Calculations on Ca1 Mn1 O2 [No. 59] with r2SCAN+U yield a gravimetric heat capacity at constant volume (298 K) of 0.665 J/g·K.
Calculations on BaMg11Ag [C2/m] with DFT-r2SCAN yield a DOS at E$_F$ of 0.45 per eV per atom.
Calculations on SmCuAl [P-62m] with DFT-r2SCAN yield a ratio of absorption cross-section to particle volume for a small sphere suspended in water at wavelengths of 400 to 700 nm of 16 μm²/μm³ and a ratio of absorption cross-section to particle volume for a small sphere suspended in water at wavelengths of 700 to 1350 nm of 5.2 μm²/μm³.
Calculations on Ca2 Co1 Hf1 O6 [No. 14] with r2SCAN+U yield a minimum Co–O interatomic distance of 1.88 Å, a minimum Hf–O interatomic distance of 2.05 Å and a minimum Ca–O interatomic distance of 2.35 Å.